First-principles data

| compound | symmetry | case | method | remark | defect formation energy with EF halfway between the VBM and CBM [eV] |
|---|---|---|---|---|---|
| Au1 Na2 Sb1 | Cmcm, No. 63 | interstitial hydrogen atom (H_i), in the growth limit that most favours this defect | r²SCAN+rVV10 with HSE06 band edges | further charges may be stable | 1.51 |
| Cu2ZnSiSe2S2 | C2 | F on S's site, in the growth that favours it most | r²SCAN with HSE06 band edges | - | 1.83 |
| LaB3O6 | C2/c | interstitial B, in the growth that favours it most | r²SCAN with HSE06 band edges | further charges may be stable | 3.49 |
| CaAl2Te4 | P4/nbm | Si on Al's site, site 2c at 0.75 0.25 0, in the growth that favours it most | r²SCAN+rVV10 with HSE06 band edges | - | 0.48 |
| Bi1 I1 Te1 | P21/m, No. 11 | antisite tellurium on the iodine sublattice (TeI), equilibrated with the crystal's decomposition phases | r²SCAN+rVV10 with HSE06 band edges | further charges may be stable | 0.33 |
| As3 Ga5 S3 | Pmm2, No. 25 | missing sulfur atom (VS), 1b (0 0.5 0.8), allowed μi giving the lowest defect E_form | r²SCAN with HSE06 band edges | - | 0.88 |
| Li2 Mg1 Si1 | P-43m, No. 215 | interstitial lithium (Li_i), in the growth limit that most favours this defect | r²SCAN with HSE06 band edges | - | 1.83 |
| La2 O6 Ti1 Zn1 | P21/c, No. 14 | antisite zinc on the lanthanum sublattice (ZnLa), in the growth limit that most favours this defect | r²SCAN with HSE06 band edges | - | 0.90 |
| Ag2 Ga1 In1 Se2 Te2 | C2, No. 5 | missing tellurium atom (VTe), in the growth limit that most favours this defect | r²SCAN+rVV10 with HSE06 band edges | further charges may be stable | 1.89 |
| Ca1 Cu1 Se2 Te1 Y1 | Cmcm, No. 63 | magnesium substitutional on yttrium (MgY), in the growth limit that most favours this defect | r²SCAN+rVV10 with HSE06 band edges | - | 0.46 |
| Ag1 Cu1 Se4 Sn1 Zn1 | I-4, No. 82 | antimony substitutional on tin (SbSn), in the growth limit that most favours this defect | r²SCAN+rVV10 with HSE06 band edges | - | 0.69 |
| La1 O9 V3 | P21/m, No. 11 | chlorine substitutional on oxygen (Cl_O), 2e position (0.07, 0.25, 0.35), grown under conditions most conducive to this defect | r²SCAN with HSE06 band edges | further charges may be stable | 1.12 |
| In1 Sc1 Te3 | Cmc21, No. 36 | zirconium substitutional on scandium (ZrSc), in the growth limit that most favours this defect | r²SCAN+rVV10 with HSE06 band edges | - | 0.67 |
| HgCd2SeS2 | Cmc21 | N on S's site, in the growth that favours it most | r²SCAN+rVV10 with HSE06 band edges | - | 3.86 |
| Hf1 O4 Sn1 | Cmmm, No. 65 | nitrogen substitutional on oxygen (NO), Wyckoff position 4i (0, 0.31, 0), at the chemical potential limit that most favours the defect | r²SCAN with HSE06 band edges | further charges may be stable | 2.84 |
| Cu2 Mg1 S2 Se2 Si1 | Fmm2, No. 42 | lithium substitutional on magnesium (LiMg), in the growth limit that most favours this defect | r²SCAN with HSE06 band edges | - | -0.42 |
| Co1 H6 K1 Sr1 | F-43m, No. 216 | calcium substitutional on potassium (CaK), equilibrated with the crystal's decomposition phases | r²SCAN with HSE06 band edges | further charges may be stable | -1.58 |
| CdBeSe2 | Pna21 | Cd vacancy, in the growth that favours it most | r²SCAN with HSE06 band edges | - | 0.85 |
| Al2 As3 Ga1 | Cc, No. 9 | chromium substitutional on gallium (CrGa), in the growth limit that most favours this defect | r²SCAN with HSE06 band edges | - | 1.47 |
| Ge1 Li2 O3 | Cmc21, No. 36 | magnesium substitutional on lithium (MgLi), in the growth limit that most favours this defect | r²SCAN with HSE06 band edges | - | -0.33 |